Computed values

Calculations on ScInC (R-3m) with r2SCAN (remark: doubtful: the cells may differ in a second way, such as a distortion that only some of them made, so their differences needn't come from the stated change) yield a unit-cell volume (hexagonal axes) of 305.6 Å³ and a number of atoms in the cell of 18.
Calculations on GaSeBr (Pmn2$_1$, orthorhombic) with r²SCAN+rVV10 yield a unit-cell volume (6 atoms) of 164.1 Å³.
With PET-OMat-S+D3(BJ) (machine-learned potential), we obtain for AlBr$_2$I (P-1, triclinic) a unit cell volume of 297.6 Å³ and a number of formula units Z of 2.
Calculations on Fe$_3$Rh$_2$PdNi$_6$ intermetallic (Pmm2, orthorhombic) with PBEsol yield a unit cell volume of 139.6 Å³, a number of formula units Z of 1 and a volume per atom of 11.63 Å³.
With PET-OMAD-S+D3(BJ) (machine-learned potential), we obtain for SrZrAs2O8 (C2/m) a unit cell volume (Z = 2) of 350.0 Å³ and a volume per atom of 14.58 Å³.
Calculations on zirconium niobium carbide (Zr$_2$Nb$_4$C$_3$) (P-3m1, trigonal) with PET-OMat-S (machine-learned potential) yield a volume of the unit cell of 136.6 Å³ and a number of formula units Z of 1.
With PBEsol, we obtain for Ge$_4$C (C2/m, monoclinic) a volume of the conventional unit cell of 358.5 Å³ and a number of formula units Z of 4.
With PBEsol, we obtain for MgAl$_8$ intermetallic (I4/mmm, tetragonal) a cell volume of 301.8 Å³, a number of formula units Z of 2 and a volume per atom of 16.76 Å³.
Calculations on Mg4SSeTe2 (Aem2) with PBEsol yield a unit cell volume of 910.2 Å³, a number of atoms in the cell of 32 and a volume per atom of 28.44 Å³.
Calculations on Hf$_6$BSnSi (P-6, hexagonal) with PET-OMat-S (machine-learned potential) yield a volume of the unit cell (Z = 1) of 171.8 Å³ and a volume per atom of 19.09 Å³.
With r²SCAN+rVV10, we obtain for potassium copper arsenide (K$_2$CuAs) (Cmcm, orthorhombic) a unit cell volume of 433.1 Å³ and a number of formula units Z of 4.
Calculations on Cs$_2$CaSe$_2$O$_6$ (R-3m, rhombohedral) with r2SCAN yield a conventional cell volume (hexagonal axes) of 636.6 Å³ and a number of atoms in the cell of 33.
Calculations on SrBa2F6 (P-3m1) with PBEsol yield a unit cell volume of 163.3 Å³ and a number of atoms in the cell of 9.
Calculations on Fe$_2$PtAl$_3$ intermetallic (P4/mmm, tetragonal) with MACE-MPA-0 (machine-learned potential) yield a unit cell volume of 75.28 Å³ and a number of formula units Z of 1.
Calculations on TlSe-type thallium indium ditelluride with rSCAN yield a unit-cell volume of 544.5 Å³ and a number of atoms in the cell of 16.
Calculations on Co$_8$Pt intermetallic (I4/mmm, tetragonal) with r2SCAN yield a unit-cell volume of 206.1 Å³ and a number of formula units Z of 2.